{"compound": "SrPtSbO6", "space_group": "P312, no. 149", "system": "121Sb Mössbauer parameters", "method": "r2SCAN", "Sb Mössbauer shift δ (w.r.t. InSb) [mm/s]": 6.81, "quadrupole coupling eQV_zz at the Sb site [mm/s]": -2.90, "Vzz(Sb) [×10²¹ V/m²]": 6.61, "antimony electric field gradient (EFG) asymmetry parameter": 0.00}
{"compound": "Ba3FeSbO7", "space_group": "I4mm, no. 107", "system": "121Sb Mössbauer parameters", "method": "r2SCAN", "Sb Mössbauer shift δ (w.r.t. InSb) [mm/s]": 7.58, "quadrupole coupling eQV_zz at the Sb site [mm/s]": 9.72, "Vzz(Sb) [×10²¹ V/m²]": -22.2, "antimony electric field gradient (EFG) asymmetry parameter": 0.00}
{"compound": "TiTaSbO6", "space_group": "P-31c, no. 163", "system": "121Sb Mössbauer parameters", "method": "r2SCAN", "Sb Mössbauer shift δ (w.r.t. InSb) [mm/s]": -11.32, "quadrupole coupling eQV_zz at the Sb site [mm/s]": 1.03, "Vzz(Sb) [×10²¹ V/m²]": -2.34, "antimony electric field gradient (EFG) asymmetry parameter": 0.00}
{"compound": "HgSb2", "space_group": "I41/amd, no. 141", "system": "121Sb Mössbauer parameters", "method": "r²SCAN+rVV10", "Sb Mössbauer shift δ (w.r.t. InSb) [mm/s]": -2.61, "quadrupole coupling eQV_zz at the Sb site [mm/s]": 4.93, "Vzz(Sb) [×10²¹ V/m²]": -11.2, "antimony electric field gradient (EFG) asymmetry parameter": 0.32}